Simulation summary

Compound  Symmetry  Theory  Result
CuCo2  C2/m  MACE-MPA-0 (machine-learned potential)  volume of the unit cell (Z = 4) 135.6 Å³; volume per atom 11.30 Å³
RuSi2  Fm-3m  PET-OMat-S (machine-learned potential)  volume of the unit cell (Z = 4) 183.1 Å³
TiAl4GeO10  Amm2  MACE-MPA-0 (machine-learned potential)  volume of the unit cell (Z = 2) 330.6 Å³; volume per atom 10.33 Å³
Sr3SbBr3  Pm-3m  HSEsol  volume of the unit cell (Z = 1) 257.3 Å³
NbCrYO7  P21/c  r2SCAN+rVV10  volume of the unit cell 589.6 Å³; number of atoms in the cell 40
Cu2CdSiSe4  Pmn21  DFT (r2SCAN)  volume of the unit cell 358.6 Å³; number of atoms in the cell 16
PtScMg  P21/m  PET-MAD-S 1.6 (machine-learned potential)  volume of the unit cell (Z = 2) 111.1 Å³; volume per atom 18.51 Å³
Li2CoSiO4  Pmn21  DFT (r2SCAN)  volume of the unit cell (Z = 2) 161.4 Å³
Al3Ag4  R-3m  PET-OMat-S (machine-learned potential)  volume of the unit cell (hexagonal axes) 360.6 Å³; number of formula units Z 3; volume per atom 17.17 Å³
InAg2AsS4  I-4  DFT-PBEsol  volume of the unit cell 380.6 Å³; number of atoms in the cell 16
WCo  Pmma  hybrid DFT (HSE06)  volume of the unit cell 50.63 Å³; number of atoms in the cell 4
HgRb2S2  I4/mmm  r2SCAN+rVV10  volume of the unit cell 368.2 Å³; number of atoms in the cell 10